First-principles data

crystal & symmetry & functional & field gradient Vzz (P) [×10²¹ V/m²] & field gradient's asymmetry (P) \\
\hline
ordered CuSiAs1.5P0.5 & C2 & r²SCAN & 4.66 & 0.80 \\